First-principles data

skippenite (Bi2TeSe2) [R-3m], Te vacancy by r2SCAN+rVV10 with HSE06 band edges → zero-phonon energy for hole capture at a centre of charge 0 0.67 eV, d_FC (hole capture, initial charge state 0) 0.31 eV, average phonon energy for hole capture in charge state 0 12 meV, lower limit of the Huang-Rhys parameter for hole capture at q = 0 26.4, classical hole capture barrier (q = 0) 0.10 eV, vertical emission energy for radiative hole capture by the 0 state 0.36 eV